DFT results

compound & space group & case & theory & remark & result & expt. \\
\hline
K3ErOs2O9 & P-3m1 & - & HSE06 & 4f levels left out & theoretical band gap Eg 0.00 eV & - \\
Sm7Li8Ge10 & Cmmm & - & r2SCAN & - & Bader partial charge averaged over Li sites 0.83 e; Bader partial charge averaged over Sm sites 1.44 e; Bader partial charge averaged over Ge sites -1.67 e & - \\
silica(001) (I-42d) covered by red lead (100) & - & - & r2SCAN+rVV10 with HSE06 band edges & - & valence band offset (Pb3O4 relative to SiO2) 2.27 eV; conduction band offset (Pb3O4 relative to SiO2) -3.82 eV & - \\
RuAs3 & P-1 & - & r2SCAN shifted to the HSE06 gap & - & theoretical absorption edge offset above Eg 0.14 eV; threshold energy for direct absorption of 10 per micrometer 1.88 eV; 589 nm absorption coefficient due to k-conserving transitions 16 per μm; ideal solar cell efficiency for a 0.5 μm thick absorber with direct absorption only 27.2 % & - \\
Pd4RuY5 & P4/mmm & - & r2SCAN & - & single-crystal elastic constant C11 167 GPa; single-crystal elastic constant C12 66.9 GPa; single-crystal elastic constant C13 69.1 GPa; single-crystal elastic constant C33 162 GPa; single-crystal elastic constant C44 34.1 GPa; single-crystal elastic constant C66 32.1 GPa & - \\
PtTaS5 & Cmcm & - & HSE06 + SOC & - & Seebeck coefficient S of the undoped material at 300 K 1 μV/K; Seebeck coefficient S of the undoped material at 600 K 3 μV/K & - \\
PbSi2Se2 & P-3m1 & - & r2SCAN+rVV10 & - & compression modulus 61 GPa & - \\
amorphous Ge40As26Se34 & - & - & r2SCAN+rVV10 & a learned potential made the glass; this method failed its lab check; its conductivities tend to be low & AF thermal conductivity at 600 K 0.207 W/m-K & - \\
TiMn7Ca4Sr4O24 & Cm & - & r2SCAN+U & - & principal EFG component Vzz at the Ti site 0.85 ×10²¹ V/m²; asymmetry parameter of the electric field gradient at Ti 0.76; unsigned quadrupole coupling constant (QCC) of Ti 5.09 MHz; highest ν_NQR(Ti) 1.02 MHz & - \\
Eu2NiPdGa4 & Amm2 & - & r2SCAN & - & palladium 4d occupation number per atom 9.2; occupied Pd 4d band center relative to the Fermi level -3.70 eV; gallium 4s occupation number per atom 1.1; occupied Ga 4s band center relative to the Fermi level -6.45 eV; gallium 4p occupation number per atom 2.1; occupied Ga 4p band center relative to the Fermi level -2.79 eV & - \\
Hf3O3N2 & Cm & N vacancy (V_N), Wyck. 2a, frac. coords. 0.82 0 0.06 & r2SCAN with HSE06 band edges & further charges may be stable & trap level Et − Ev (+3/+2) 1.63 eV; trap depth Ec − Et (+3/+2) 2.91 eV; trap level Et − Ev (+2/+1) 2.39 eV; trap depth Ec − Et (+2/+1) 2.16 eV; trap level Et − Ev (+1/0) 3.81 eV; trap depth Ec − Et (+1/0) 0.74 eV & - \\
ordered K0.5Li0.5I0.5Br0.5 & P3m1 & - & r2SCAN+rVV10 & - & dNN(Li–Br) 2.39 Å; dNN(Li–I) 2.89 Å; dNN(K–Br) 3.12 Å & - \\
La3Ag3Zn & C2/m & - & r2SCAN & - & La-5d N(EF) per eV per La atom 1.37; La-4f N(EF) per eV per La atom 0.13; Ag-4d N(EF) per eV per Ag atom 0.047; Zn-3d N(EF) per eV per Zn atom 0.008 & - \\
ZnCu2Mn & P4/mmm & (001) in-plane biaxial strain of -1% & BEEF-vdW & - & density of states within about 0.4 eV of the Fermi energy 0.641 states/eV per atom; max. atomic spin moment ms 3.146 μB & - \\
Pt6TiSm & P4/mmm & (112)-oriented surface & r2SCAN & - & WF 4.71 eV & - \\
CoIrMnGe & F-43m & - & LDA & - & total magnetic moment per atom 1.26 μB per atom & - \\
In0.625Al0.1875Ga0.1875As/In0.4375Al0.375Ga0.1875As0.5P0.5 heterojunction on InP(001) & - & - & HSE06 + SOC & - & conduction band offset (In0.4375Al0.375Ga0.1875As0.5P0.5 relative to In0.625Al0.1875Ga0.1875As) 0.482 eV; valence band offset (In0.625Al0.1875Ga0.1875As relative to In0.4375Al0.375Ga0.1875As0.5P0.5) 0.219 eV; theoretical band gap Eg of In0.625Al0.1875Ga0.1875As 0.856 eV; theoretical band gap Eg of In0.4375Al0.375Ga0.1875As0.5P0.5 1.56 eV & - \\
NiGaGe & F-43m & (110) surface, ending in half a plane of NiGaGe over NiGaGe & r2SCAN & - & WF 4.68 eV & - \\
CaPuBr6 & R-3 & - & r2SCAN+U & - & E_f -1.84 eV atom⁻¹ & - \\
Hf2B3C & Imm2 & -3% uniaxial strain along [010] & r2SCAN & - & theoretical band gap Eg 0.00 eV & - \\
AlCa2O3Br & P4/nmm & - & r2SCAN & - & compression modulus 46 GPa & - \\
WKO3 & P63/mmc & - & r2SCAN+rVV10 & - & volumetric mass density 7.00 g/cc; E_hull (compound itself excluded from the hull) 67 meV/atom; E_coh 5.90 eV atom⁻¹; N(EF) 0.17 per eV per atom & - \\
Ga2Ni & I4/mmm & - & r2SCAN & - & mean atomic volume 14.5 Å^3/atom & - \\
IrAg3F6 & P21/c & - & r2SCAN & - & me* 0.52 m_e & - \\
YbCs2Cl4 & I4/mmm & (001) in-plane biaxial strain of +1.5% & SevenNet-0+D3(BJ) (machine-learned potential) & - & min. optical phonon freq. at Γ (imag. as negative) 29.06 cm⁻¹ & - \\
Zn3PtNi2La3 & P-62m & - & r2SCAN & - & compression modulus 79 GPa & - \\
CdZr2N & Cmcm & - & PET-OMat-S (machine-learned potential) & - & min. optical phonon freq. at Γ (imag. as negative) 59.46 cm⁻¹ & - \\
Au4Pd2Sr & I4/mmm & - & r2SCAN & - & rigidity modulus 33.5 GPa; modulus of elasticity 91.8 GPa; ν 0.37; volumetric mass density 13.5 g/cc; B 116 GPa; universal anisotropy index (5G_V/GR + KV/KR − 6) 1.0 & - \\
U3MgNa4N8 & R-3m & - & r2SCAN shifted to the HSE06 gap + SOC & - & RI (long-wavelength limit) 2.48; high-frequency dielectric constant 6.13; n at 589 nm 2.66; Δn (long-wavelength limit) 0.475; 589 nm birefringence 0.587; threshold energy for direct absorption of 1 per micrometer 2.64 eV & - \\
La2TmSi2 & P4/mbm & - & r2SCAN+rVV10 & - & compression modulus 71 GPa & - \\
NbC & P-6m2 & - & HSE06 & - & compression modulus 295 GPa & NbC (Fm-3m): bulk modulus 296 GPa \\
SnLaO & P4/nmm & - & r2SCAN & - & unscreened Drude plasma energy 4.43 eV; unscreened plasma energy (minimum over polarisation directions) 1.21 eV; lowest plasmon excitation energy 13.22 eV; interband threshold energy Eib 0.32 eV; plasmonic quality factor −ε1/ε2 at 633 nm 0.04; solar absorptivity of the opaque material 49 % & - \\